DFT results

Within r2SCAN, the (20-21) face of Ge1 Os1 Zr1 (space group P-62m) is found to have a workfunction of 4.2 eV. Within r2SCAN + spin-orbit coupling, Cu2 S2 Te1 Zr1 (space group C2/m) is found to have a VB spin splitting of 0.00 meV, a linear-in-k valence-band spin-splitting parameter of 0.00 eV Å, an energy separation of the spin-split conduction bands of 0.00 meV and a CB spin-splitting coefficient α of 0.00 eV Å. Within r2SCAN + spin-orbit coupling, holes in the valence band of Ag1 F7 Y2 (space group R-3m) (remark: The holes are so heavy that they may hop rather than move in bands, which the calculation assumes) is found to have an absolute Seebeck coefficient S(T = 300 K) at doping level N = 1e+18 cm⁻³ of 709 μV/K, an absolute Seebeck coefficient S(T = 300 K) at doping level N = 1e+19 cm⁻³ of 511 μV/K, an absolute Seebeck coefficient S(T = 300 K) at doping level N = 1e+20 cm⁻³ of 314 μV/K and an absolute Seebeck coefficient S(T = 300 K) at doping level N = 1e+21 cm⁻³ of 134 μV/K. A Be substitutional on B (BeB) in B2 In1 O6 Sc1 (space group R-3) was studied in r2SCAN with HSE06 band edges (remark: further charges may be stable), where its acceptor ionization energy (-/0) equals 1.46 eV and its trap depth Ec − Et (-/0) equals 4.51 eV. A Pm substitutional on Sr (PmSr) in cubic strontium titanium oxide (space group Pm-3m) (in the growth that favours it most) was studied in r2SCAN with HSE06 band edges (remark: further charges may be stable; The perfect crystal gains by a distortion that a defect or a carrier set off in another calculation, so it is probably unstable at 0 K, and these numbers are for the undistorted form), where its E_form (EF at midgap) equals -1.72 eV. A self-trapped electron in anti-Ruddlesden-Popper Ca4Sb2O (space group I4/mmm) was studied in r2SCAN+rVV10 (remark: no self-trapped carrier was found), where its energy gain of the trapped state over the delocalized state equals 0.00 eV. Within r2SCAN + spin-orbit coupling, electron transport in half-Heusler TiIrSb (remark: The undoped crystal's own electrons and holes change the coefficient by 10 μV/K or more up to 10¹⁹ per cm³ at 900 K, and the second set's often at heavier doping and lower temperature too. Those values hang on the gap, and on giving electrons and holes the same relaxation time. HSE06 gives these bands a gap of 1.59 eV) is found to have a max. power factor/τ (Seebeck magnitude ≥ 100 μV/K, T = 300 K) of 11 ×10¹⁰ W/(m K² s). Ac2 K2 Np1 S6 (space group C2/m) was studied in r2SCAN+rVV10, where its on-site magnetic moment m_Np equals 2.94 Bohr magnetons. Within r2SCAN+rVV10, As1 Ca1 La1 S1 (space group R3m) is found to have an electric field gradient Vzz at S of -1.34 ×10²¹ V/m², a S-site field-gradient asymmetry parameter of 0.00, a magnitude of CQ(S) of 2.24 MHz and a highest NQR transition frequency for S of 1.12 MHz. Within HISS, As1 Ga2 P1 (space group Cm) (+3% biaxial strain in the (010) plane) is found to have a calculated minimum vertical band gap of 1.762 eV. Experiment gives GaP0.5As0.5 (alloy, F-43m) a smallest direct gap of 2.04 eV (polycrystal, 1e+17 carriers per cm³, 300 K, electroreflectance). A neutral In vacancy in YPt4In4 (space group P63/mmc) (site 4f at 1/3 2/3 0.54, In-rich) was studied in r2SCAN, where its defect formation energy without geometry optimisation equals 2.50 eV and its net magnetic moment change Δμ equals 0.0 Bohr magnetons. Within HSE06, CuRh3Al4 (space group Pmmm) is found to have a lowest optical phonon frequency at Γ (imaginary shown as negative) of 64.93 cm⁻¹. C15H18ClIN2O2Pt (space group P-1) was studied in r2SCAN+rVV10, where its convex hull distance ΔE_hull equals 204 meV atom⁻¹, its cohesive energy (E_coh) equals 4.73 eV atom⁻¹, its calculated density equals 2.47 g/cc and its formation energy with SOC equals -0.184 eV atom⁻¹. FeSi-type osmium monosilicide (space group P213) was studied in HSE06, where its calculated minimum direct band gap equals 1.19 eV and its calculated energy gap including spin-orbit interaction equals 0.77 eV. Measurements on it find a band gap of 0.34 eV (cubic) and a band gap of 0.34 eV (direct). Ga1 N5 Ti2 Zn2 (space group Cc) was studied in r2SCAN, where its calculated density equals 5.13 g/cc, its E_hull (compound itself excluded from the hull) equals 23 meV atom⁻¹ and its cohesive energy (E_coh) equals 4.87 eV atom⁻¹. AgI (110) on a KPrO2 (0001) substrate was studied in r2SCAN+rVV10 with HSE06 band edges (remark: 4f levels left out), where its valence band offset (film relative to the substrate) equals -1.34 eV and its conduction band offset (film relative to the substrate) equals -4.09 eV. An As substitutional on Se (AsSe) in Ga1 Rb1 S1 Se3 Zn2 (space group C2/c) was studied in the study of a defect (r2SCAN, along one configuration coordinate), where its Huang-Rhys factor of the defect equals 15.1. Ge2 O6 Si1 (space group C2/c) was studied in GW (G₀W₀@r2SCAN), where its calculated VBM–CBM gap equals 7.6 eV. Within r2SCAN, Ru1 Si2 Y2 (space group C2/m) is found to have a maximum ρλ over the transport axes of 43.4 ×10⁻¹⁶ Ω m² and a degree of transport spin polarisation of 27 %. F2 Fe2 O1 Se2 Sr2 (space group I4/mmm) was studied in r2SCAN, where its electric field gradient Vzz at Sr equals 1.65 ×10²¹ V/m², its Sr-site field-gradient asymmetry parameter equals 0.00, its magnitude of CQ(Sr) equals 12.2 MHz, its highest NQR transition frequency for Sr equals 2.03 MHz, its electric field gradient Vzz at Fe equals 8.98 ×10²¹ V/m² and its Fe-site field-gradient asymmetry parameter equals 0.22. Within r2SCAN, In5 Sn3 (space group P4/mmm) is found to have a calculated energy gap including spin-orbit interaction of 0.00 eV. Bi1 In3 Na4 O8 (space group R-3m) was studied in r2SCAN, where its average electron effective mass equals 0.54 m_e. Ga1 In1 Mg1 (space group Amm2) was studied in r2SCAN, where its maximum ρλ over the transport axes equals 9.32 ×10⁻¹⁶ Ω m². Within r2SCAN+rVV10, Sr2Bi2O2Te3 (space group C2/m) (at 300 K) is found to have a median group velocity vg of the heat carriers in the most thermally resistive direction of 0.92 km s⁻¹ and a median phonon lifetime (heat-carrying modes, minimum-κ direction) of 15 ps. Cu1 Pd1 V1 (space group P4/nmm) was studied in r2SCAN, where its CIELAB lightness equals 83, its a* equals -3, its b* equals 3 and its CIELAB chroma equals 4. HfTa2Co3Zn6 (space group Cmm2) was studied in r2SCAN, where its V/N equals 14 Å³/atom. Bi8In2RhIrTa4O28 (space group P1) was studied in HSE06, where its calculated minimum direct band gap equals 2.34 eV, its calculated energy gap including spin-orbit interaction equals 1.87 eV, its calculated density equals 9.06 g/cc and its E_hull (compound itself excluded from the hull) equals 28 meV atom⁻¹. Within r2SCAN+rVV10, Im-3m Li(111) on P63/mcm Y5Si3(0001) is found to have an ideal work of separation of 1.63 J/m², a smallest cross-interface atomic separation of 2.76 Å and a V_CPD of 0.495 eV. The (001) face of magnesium dimolybdate (space group P21/c) (O-terminated, with O and MgO2 beneath, from the bulk band edges) was studied in r2SCAN, where its valence band maximum below the vacuum level equals 7.8 eV. Within r2SCAN, BeCdGe2P4 (space group I-4) is found to have a peak center of the strongest Raman line of 303 cm⁻¹, an area fraction of the most intense Raman line in per cent of 33, a scattering efficiency of the most intense Raman band of 4700 ×10⁻⁹ per cm per sr, a total Raman scattering efficiency of 14000 ×10⁻⁹ per cm per sr and a mean optical dielectric constant of 10.39. Within r2SCAN with HSE06 band edges, a Sr interstitial (Sr_i) in layered perovskite strontium orthotitanate (in the growth that favours it most) (remark: further charges may be stable) is found to have an E_form at the VBM (q = +2) of -2.96 eV and an E_form at the VBM (q = 0) of 4.06 eV. Ag4 Cd1 S7 Si2 (space group Cc) was studied in r2SCAN, where its convex hull distance ΔE_hull equals 5 meV atom⁻¹, its cohesive energy (E_coh) equals 3.57 eV atom⁻¹ and its calculated density equals 4.49 g/cc.